First-principles data

Task: estimate the r2SCAN+rVV10 result for CaCeAs2 (#166).
Answer: m_e* 31.00 m_e

Q: What does r2SCAN+rVV10 give for Tl3AcU2Te6 (#12)?
A: The m_e* is 0.50 m_e.

Task: estimate the DFT-r2SCAN result for CdNpO4 (#65).
Answer: m_e* 3.40 m_e

Task: estimate the rVV10 result for AlGaSSe2 (#160).
Answer: m_e* 0.14 m_e

Task: estimate the DFT-r2SCAN result for Sr2ScSbO6 (#12).
Answer: m_e* 0.60 m_e

Q: What does DFT-r2SCAN give for Li4GdOsO6 (#5)?
A: The m_e* is 4.50 m_e.

Q: What does DFT-r2SCAN give for SrGeP2 (#15)?
A: The m_e* is 0.52 m_e.

Task: estimate the r2SCAN+rVV10 result for C15H20O2 (#9).
Answer: m_e* 16.00 m_e

Q: What does DFT-HSE06 give for PbGe4SSe4 (#160)?
A: The m_e* is 0.24 m_e.

Task: estimate the DFT-r2SCAN result for Na6ZnCl8 (Fm-3m).
Answer: m_e* 0.53 m_e

Q: What does r2SCAN+rVV10 give for C4H3NO3 (P21/c)?
A: The m_e* is 3.40 m_e.

Task: estimate the DFT-r2SCAN result for RbSiH5 (#46).
Answer: m_e* 0.50 m_e

Q: What does r2SCAN+D3(BJ)-ATM give for YSc2AlO6 (#146)?
A: The m_e* is 2.02 m_e.

Task: estimate the DFT-r2SCAN result for Ba2ZnO2Cl2 (#12).
Answer: m_e* 0.47 m_e

Task: estimate the r2SCAN+rVV10 result for Cs2ReO2Cl4 (I4/mmm).
Answer: m_e* 14.00 m_e

Task: estimate the mTASK result for Ac2CrAlO6 (#123) (remark: not the ground state).
Answer: m_e* 0.59 m_e